Br6 K1 Na1 Te1 (P312), [11-20] axis strained uniaxially by +1% by MS2 → computed direct band gap 2.765 eV
HfSeH2 (Pmn21), +2% uniaxial strain along [100], other dimensions held by r2SCAN+SOC → computed direct band gap 0.467 eV
As1 Se1 (P21/c), [010] axis strained uniaxially by +2% by SCAN0 → computed direct band gap 2.998 eV
Ge1 H3 Rb1 (R3m), with the lattice vectors of CsGeH3 by PBEsol → computed direct band gap 1.822 eV
orthorhombic perovskite BaTiO3 by DD-RSH-CAM → computed direct band gap 5.551 eV [experiment: BaTiO3 (tetragonal, P4mm): smallest direct gap = 3.05 eV (single crystal, 298 K, from k^2 extrapolation, optical absorption edge)]
C12H8AuN5O3 (C2) by HSE06+D3(BJ) → computed direct band gap 2.388 eV, hole conductivity effective mass (directional harmonic mean) 1.611 m0
α-SnS (Pnma), +1% biaxial strain parallel to (100) by GW (G0W0@HSE06) (remark: doubtful: the result may owe much to the strain of another method's geometry) → computed direct band gap 1.866 eV [experiment: unstrained SnS (orthorhombic, Pnma): smallest direct gap = 1.3 eV (approximate)]
LaY3Hf4O14 (R-3m), -1.5% biaxial strain in the (0001) plane, other dimensions held by HSE06 → computed direct band gap 5.176 eV, average in-plane stress (tensile positive) -7.177 GPa